crystal	space group	theory	remark	result
NaCl-type LaAs	-	PBE	-	unit cell volume 237.8 Å³; number of formula units Z 4
rhombohedral TiTa3O6	R-3, #148	r2SCAN+U	-	unit cell volume (hexagonal axes) 781.8 Å³; number of atoms in the cell 60
rock salt PbSe	-	r²SCAN	-	unit cell volume (Z = 4) 233.9 Å³
rock salt BaO	Fm-3m, #225	r²SCAN	-	unit cell volume 170.4 Å³; number of atoms in the cell 8
orthorhombic ZrSe2	Pbca, #61	r²SCAN	-	unit cell volume (Z = 8) 557.0 Å³
orthorhombic Pt3Cu5	Cmmm, #65	EAM (force field)	-	unit cell volume 196.3 Å³; number of atoms in the cell 16; volume per atom 12.27 Å³
Ti2CGe MAX phase	P63/mmc, #194	LDA	-	unit cell volume (Z = 2) 101.4 Å³; volume per atom 12.67 Å³
trigonal HfTaWN3	P3m1, #156	PET-OMAD-S (machine-learned potential)	-	unit cell volume 63.30 Å³; number of formula units Z 1; volume per atom 10.55 Å³
Heusler MnFe2Al	Fm-3m, #225	LDA	not the ground state	unit cell volume (Z = 4) 170.1 Å³; volume per atom 10.63 Å³
orthorhombic Hf2NbN3	Immm, #71	PBE	-	unit cell volume (12 atoms) 136.7 Å³
cubic FeSi	Fm-3m, #225	PBE	not the ground state	unit cell volume 108.4 Å³; number of formula units Z 4
orthorhombic Mn4Fe3Al	Immm, #71	MACE-MPA-0 (machine-learned potential)	-	unit cell volume (Z = 2) 182.0 Å³
tetragonal Ni4InSn2Sb	I4/mmm, #139	PET-OMat-S (machine-learned potential)	-	unit cell volume 291.1 Å³; number of atoms in the cell 16
Sn2FeNbO6	P4/mmm	PBEsol	-	unit cell volume (Z = 1) 121.5 Å³
La5GdTh8Pu	P3m1	r²SCAN	-	unit cell volume 502.0 Å³; number of atoms in the cell 15
rhombohedral Pb3Cd2Se5	R-3m, #166	PBEsol	-	unit cell volume (hexagonal axes) 775.0 Å³; number of formula units Z 3